DFT results

## FeNi9In2 [P4/mmm]
r2SCAN results
average Bader volume of Fe: 10.2 Å^3
average Bader volume of Ni: 11.8 Å^3
average Bader volume of In: 14.0 Å^3

## La₂YBi₃ [I4/mmm, tetragonal]
HSE06 results
calculated band gap E_g: 0.0 eV